Calculated properties

With DFT-r2SCAN, we obtain for PtTm2 (#62) a unit cell volume of 283.0 Å³, a number of formula units Z of 4 and a volume per atom of 23.58 Å³.
Calculations on NbOsSb (F-43m) with DFT-r2SCAN yield a volume of the unit cell (12 atoms) of 238.3 Å³.
Calculations on BeZn12Cd11O24 (#146) with B3LYP yield a cell volume V (hexagonal axes) of 2032 Å³, a number of atoms in the cell of 144 and a volume per atom of 14.11 Å³.
With DFT-PBEsol, we obtain for Zn6Se5S (P31m) a volume of the unit cell of 262.4 Å³, a number of atoms in the cell of 12 and a volume per atom of 21.87 Å³.
Calculations on AuBe5-type ZrNi5 (F-43m) with DFT-r2SCAN yield a unit-cell volume (24 atoms) of 293.8 Å³.
With DFT-r2SCAN, we obtain for Rh2Ir7C (R3m) a conventional cell volume (hexagonal axes, Z = 3) of 399.9 Å³.
With r2SCAN+rVV10, we obtain for CdAs2 (#33) a cell volume V of 324.6 Å³ and a number of formula units Z of 4.
Calculations on gamma-Y2Si2O7 (#14) with DFT-PBEsol yield a unit cell volume (22 atoms) of 282.6 Å³ and a volume per atom of 12.85 Å³.
Calculations on ordered Sc0.75Al0.25N (#139) with DFT-PBEsol yield a unit cell volume of 169.3 Å³ and a number of atoms in the cell of 16.
Calculations on Sr3AsN (#62) with r2SCAN+rVV10 yield a volume of the unit cell of 520.4 Å³ and a number of formula units Z of 4.
With DFT-PBEsol, we obtain for PbNa2Cl4 (#65) a unit cell volume (Z = 2) of 379.5 Å³.
With DFT-r2SCAN, we obtain for CaB4O7 (Pmn21) a volume of the unit cell (24 atoms) of 193.7 Å³.
Calculations on SnTa (#191) with DFT-r2SCAN yield a unit cell volume of 138.2 Å³ and a number of formula units Z of 3.
With DFT-PBEsol, we obtain for W2GeSi (#225) a volume of the unit cell of 231.3 Å³, a number of formula units Z of 4 and a volume per atom of 14.45 Å³.
With GFN1-xTB (tight binding), we obtain for GaAl2P2As (Imm2) a volume of the conventional unit cell of 262.1 Å³ and a number of formula units Z of 2.
Calculations on CaLa4Au5 (P4/mmm) with DFT-r2SCAN yield a unit cell volume of 262.8 Å³, a number of formula units Z of 1 and a volume per atom of 26.28 Å³.